First-principles data

monoclinic Na2In2SiS6 (Cc); r2SCAN (remark: without LO-TO splitting); highest Γ-point phonon frequency 553 cm-1
AgVF6 (C2/m); r2SCAN (remark: has imaginary modes; without LO-TO splitting); highest Γ-point phonon frequency 640 cm-1
monoclinic NaAgGa2S2Te2 (C2), on the lattice of NaAgAl2S2Te2; r2SCAN (remark: without LO-TO splitting); highest Γ-point phonon frequency 340 cm-1
trigonal GaSiS3 (P-31m); r2SCAN+rVV10 (remark: without LO-TO splitting); highest Γ-point phonon frequency 591 cm-1
WRu3In2 (P4/mmm); HSE06 (remark: without LO-TO splitting); highest Γ-point phonon frequency 219 cm-1
tetragonal AgAl6Sn (P4/mmm); PET-MAD-S 1.6 (machine-learned potential) (remark: without LO-TO splitting); highest Γ-point phonon frequency 294 cm-1
orthorhombic Ge3TiO8 (Pmmm); PBEsol (remark: without LO-TO splitting); highest Γ-point phonon frequency 819 cm-1
monoclinic Ge2TiCl8 (C2/m); rVV10 (remark: without LO-TO splitting); highest Γ-point phonon frequency 316 cm-1
tetragonal MnPt3Ni4 (P4/mmm); PBEsol (remark: not the ground state; without LO-TO splitting); highest Γ-point phonon frequency 270 cm-1
monoclinic SnSe (P2_1/m); r2SCAN+rVV10 (remark: without LO-TO splitting); highest Γ-point phonon frequency 164 cm-1
kesterite-type ZnCu2GeSe4; PET-OMat-S (machine-learned potential) (remark: without LO-TO splitting); highest Γ-point phonon frequency 242 cm-1
CaAg (Cmcm); HSE06 (remark: without LO-TO splitting); highest Γ-point phonon frequency 166 cm-1